Computed values

Fr₂S₂O₇ in P-1, no. 2 by r²SCAN => ΔEf -1.78 eV per atom
CdSiP₂ chalcopyrite by r²SCAN => ΔEf -0.29 eV per atom; vs lab value: formation enthalpy = -108.8 kJ/mol
Zr₈In₄GaSn₃ in I4/mmm, no. 139 by WC (remark: doubtful: it includes the strain energy of another functional's geometry) => ΔEf -0.45 eV per atom
Co₂Ir₂CuRu₂ in Pm, no. 6 by SevenNet-l3i5 (machine-learned potential) => ΔEf 0.16 eV per atom
CsRbBi₂S₄ in C2, no. 5 by optB86b-vdW (remark: doubtful: it includes the strain energy of another functional's geometry) => ΔEf -0.85 eV per atom
HfTi₅C₄ in Cm, no. 8 by r²SCAN => ΔEf -0.89 eV per atom
La₂Pd₃Al₄Sn in P-4m2, no. 115 by r²SCAN => ΔEf -0.81 eV per atom
CuHgMn2O6 in C2/m by r2SCAN+U => ΔEf -1.34 eV per atom
Pd₃Ag₅Au₂ in P-1, no. 2 by r²SCAN => ΔEf -0.10 eV per atom
HgBe2In2I6 in P-1 by r2SCAN+rVV10 => ΔEf -0.49 eV per atom
LuAlSi in Cmcm, no. 63 by HSE06 (remark: doubtful: it includes the strain energy of another functional's geometry) => ΔEf -0.63 eV per atom
PtS2Cl8 in P21/c by r2SCAN+rVV10 => ΔEf -0.52 eV per atom
Rh₇Co in I4/mmm, no. 139 by MACE-MPA-0 (machine-learned potential) => ΔEf 0.03 eV per atom
Y₂Zn₂TaN₅ in P2₁/m, no. 11 by r2SCAN+rVV10 => ΔEf -1.24 eV per atom
SmDyNBrCl₂ in C2/m, no. 12 by r2SCAN+rVV10 => ΔEf -2.41 eV per atom
RbYBe₂Cl₈ in R-3, no. 148 by r2SCAN+rVV10 => ΔEf -2.14 eV per atom